First-principles data

At the r²SCAN+rVV10 level, Mg6Bi3Sb (Cmc2_1, No. 36) shows an electron effective mass along c of 0.20 m₀, a me*[010] of 0.22 m₀ and an a-axis electron effective mass of 0.45 m₀. According to r²SCAN+rVV10, Ba3Al2Te6 (C2/c) has a me* at 18° from [101] of 0.55 m₀, a me*[010] of 0.82 m₀ and a me* at 18° from [10−1] of 2.2 m₀. At the r²SCAN+U level, Fe2V3O8 (Cmc21) shows an a-axis electron effective mass of 11 m₀ and a me*[010] of 23 m₀. According to r²SCAN+U, V2O4F (Cc, No. 9) has an electron effective mass along c of 0.95 m₀, a me*[010] of 20 m₀ and an electron effective mass perpendicular to the bc plane of 25 m₀.